Simulation summary

formula & symmetry & functional & result \\
\hline
CuCrTeO₆ & P4₂nm & r²SCAN & root mean square atomic displacement (O, ∥ c, 298 K) 0.065 angstrom; square root of the mean-square displacement (MSD) of O along an axis normal to c at 298 K 0.086 angstrom \\
La₂Cl₅ & P2₁/m & r²SCAN+rVV10 & root-mean-square displacement of lanthanum atoms along a at 298 K 0.108 angstrom; La rms displacement from equilibrium along b, ⟨u_b²⟩^(1/2), at 298 K 0.089 angstrom; root mean square atomic displacement (La, ∥ c, 298 K) 0.105 angstrom; root-mean-square displacement of chlorine atoms along a at 298 K 0.117 angstrom; Cl rms displacement from equilibrium along b, ⟨u_b²⟩^(1/2), at 298 K 0.117 angstrom; root mean square atomic displacement (Cl, ∥ c, 298 K) 0.123 angstrom \\
BaEr₂Se₄ & Pnma & r²SCAN+rVV10 & root-mean-square displacement of selenium atoms along a at 298 K 0.093 angstrom; Se rms displacement from equilibrium along b, ⟨u_b²⟩^(1/2), at 298 K 0.087 angstrom; root mean square atomic displacement (Se, ∥ c, 298 K) 0.094 angstrom \\
Ca2Cr3O8 & P-1 & r²SCAN+U & root-mean-square displacement of calcium atoms along a at 298 K 0.081 angstrom; Ca rms displacement from equilibrium along b, ⟨u_b²⟩^(1/2), at 298 K 0.079 angstrom; root mean square atomic displacement (Ca, ∥ c, 298 K) 0.078 angstrom; root-mean-square displacement of chromium atoms along a at 298 K 0.061 angstrom; Cr rms displacement from equilibrium along b, ⟨u_b²⟩^(1/2), at 298 K 0.066 angstrom; root mean square atomic displacement (Cr, ∥ c, 298 K) 0.068 angstrom \\
CsGa3S5 & P21/c & r²SCAN+rVV10 & root-mean-square displacement of sulfur atoms along a at 298 K 0.118 angstrom; S rms displacement from equilibrium along b, ⟨u_b²⟩^(1/2), at 298 K 0.120 angstrom; root mean square atomic displacement (S, ∥ c, 298 K) 0.127 angstrom \\
Ag2HgGeTe3Se & Cm & r²SCAN+rVV10 & root-mean-square displacement of selenium atoms along a at 298 K 0.123 angstrom; Se rms displacement from equilibrium along b, ⟨u_b²⟩^(1/2), at 298 K 0.154 angstrom \\
K3Rh(C2O4)2Cl2·4H2O & C2/m & r²SCAN & root-mean-square displacement of potassium atoms along a at 298 K 0.178 angstrom; K rms displacement from equilibrium along b, ⟨u_b²⟩^(1/2), at 298 K 0.147 angstrom; root mean square atomic displacement (K, ∥ c, 298 K) 0.177 angstrom; root-mean-square displacement of rhodium atoms along a at 298 K 0.123 angstrom; Rh rms displacement from equilibrium along b, ⟨u_b²⟩^(1/2), at 298 K 0.104 angstrom; root mean square atomic displacement (Rh, ∥ c, 298 K) 0.118 angstrom \\
YAgSe₂ & P2₁2₁2₁ & r²SCAN & root-mean-square displacement of selenium atoms along a at 298 K 0.104 angstrom; Se rms displacement from equilibrium along b, ⟨u_b²⟩^(1/2), at 298 K 0.105 angstrom; root mean square atomic displacement (Se, ∥ c, 298 K) 0.104 angstrom \\